According to GGA-PBEsol, Cs2CaCd2Te4 (C2/m) has a cell volume (18 atoms) of 660.6 Å³. At the HISS level, Hg₃MnSe₄ (P-42m) shows a cell volume of 224.8 Å³ and a number of formula units Z of 1.